Formula  Symmetry  Method  Result
CaLa2SiN  P4/mmm  r2SCAN meta-GGA  unit cell volume (5 atoms) 120.7 Å³
Sc3In2AlN6  #10  DFT-LDA  unit cell volume (12 atoms) 130.2 Å³
ordered Hf0.5Zr0.5O2  #6  DFT-LDA  unit cell volume 65.12 Å³; number of atoms in the cell 6
SrZn2YTe4  #10  HSE06 hybrid DFT  unit cell volume 238.5 Å³; number of atoms in the cell 8
ZrMnGaC  #187  PET-OMat-S (machine-learned potential)  unit cell volume 111.8 Å³; number of formula units Z 2
LaAuO2  P2/c  DFT (PBEsol)  unit cell volume (Z = 2) 142.0 Å³
ZrTiOSe  #187  MACE-MPA-0 (machine-learned potential)  unit cell volume (8 atoms) 119.6 Å³; volume per atom 14.95 Å³
LiNiO6Cl  P312  PET-OMAD-S (machine-learned potential)  unit cell volume (Z = 1) 86.07 Å³
CsCuHfTe3  Cmcm  r2SCAN meta-GGA  unit cell volume 783.1 Å³; number of atoms in the cell 24; volume per atom 32.63 Å³
WN  P63mc  PET-MAD-S 1.6 (machine-learned potential)  unit cell volume 47.38 Å³; number of atoms in the cell 4; volume per atom 11.84 Å³
Sm4O4Se3  #38  r2SCAN meta-GGA  unit cell volume 423.7 Å³; number of formula units Z 2
NiNb8Si2Te8  #23  r2SCAN+rVV10  unit cell volume (Z = 2) 926.8 Å³